Computed values

## La2NiRuO6(10-1) surface (P2_1/c), top layer 2 O, then O
r²SCAN results
sphere-integrated magnetisation of the outermost nickel atoms: 1.48 Bohr magnetons
sphere-integrated magnetisation of the outermost ruthenium atoms: 0.98 Bohr magnetons

## α-Al2O3 (R-3c), W on Al's site
DD-RSH-CAM results
zero-phonon line energy E$_{ZPL}$ for capture of a hole by the defect with charge 0: 5.21 eV
lattice reorganization energy λ (h⁺ capture, initial q = 0): 1.14 eV
mean phonon energy E$_{ph}$ for capture of a hole by the 0 charge state: 98 meV
lower bound on the Huang–Rhys factor S for hole capture in charge state 0: 11.7
classical hole capture barrier (q = 0): 3.62 eV
E$_{em}$ (radiative h⁺ capture, initial charge 0): 4.07 eV